DFT results

DFT-r2SCAN gives Mo3Al2O12 (Pbcn, orthorhombic) a 3p orbital population per Al atom (occupied states) of 0.6, a centre of gravity of the occupied Al 3p states with respect to the top of the valence band of -4.35 eV, a 4d orbital population per Mo atom (occupied states) of 3.4, a centre of gravity of the occupied Mo 4d states with respect to the top of the valence band of -3.84 eV, a 2p orbital population per O atom (occupied states) of 4.8 and a centre of gravity of the occupied O 2p states with respect to the top of the valence band of -2.19 eV.
DFT-r2SCAN predicts that VBaN2 (Cmce, orthorhombic) has a shear modulus G of 32.2 GPa, a Young's modulus (Y) of 86.7 GPa, a negative ratio of transverse to axial strain of 0.35, a crystal density of 5.43 g/cm^3, a K of 93.5 GPa and a universal elastic anisotropy index of 1.2.
r2SCAN+SOC predicts that hole transport in Al2Sr2SiO7 (P21, monoclinic) (remark: The holes are so heavy that they may hop rather than move in bands, which the calculation assumes) has a maximum power factor per unit relaxation time (PF/τ) at room temperature of 8.7 ×10¹⁰ W/(m K² s), a maximum power factor per unit relaxation time (PF/τ) at 600 K of 9.6 ×10¹⁰ W/(m K² s) and a maximum power factor per unit relaxation time (PF/τ) at 900 K of 9.3 ×10¹⁰ W/(m K² s).
r2SCAN+rVV10 gives In2Sr3As4 (Pnnm, orthorhombic) a centre of gravity of the occupied As 4p states with respect to the top of the valence band of -1.84 eV.
DFT-r2SCAN gives LiPd3La4 (Pmm2, orthorhombic) an electronic density of states near the Fermi level (within about 0.2 eV) of 0.863 states/eV per atom.
r2SCAN+rVV10 gives ordered SnSe0.5S0.5 (Pmn21, orthorhombic) an average Bader volume per Sn atom of 23.5 Å3, an average Bader volume per Se atom of 29.4 Å3 and an average Bader volume per S atom of 27.3 Å3.
DFT-r2SCAN gives HfAg3Br2F6 (C2/m, monoclinic) a ρλ along the worst axis of 142 ×10⁻¹⁶ Ω m² and a transport spin polarization P_t of -75 %.
r2SCAN+U predicts that VTiY2O6 (P21/c, monoclinic) has a compression modulus of 186 GPa.